| Crystal | Space group | Functional | off-diagonal share of the phonon thermal conductivity at 300 K (r2SCAN including dispersion interactions) [%] | Anisotropy factor κ_lat(max)/κ_lat(min) at T = 300 K from the BTE with the r2SCAN meta-GGA | r2SCAN BTE phonon thermal conductivity κph in the direction of poorest heat conduction at 300 K [W/(m K)] | Average frequency-normalised phonon broadening at 300 K from r2SCAN including dispersion interactions [%] | Average κL at 300 K (BTE, r2SCAN) [W/(m K)] |
|---|---|---|---|---|---|---|---|
| CdBeSe₂ | No. 33 | Boltzmann equation in r²SCAN+rVV10 | 1.79 | 1.19 | 5.97 | 0.9 | 6.55 |
| chalcopyrite BeSiAs₂ | - | Boltzmann equation in r²SCAN+rVV10 | 0.34 | 1.02 | 126.89 | 0.2 | 127.73 |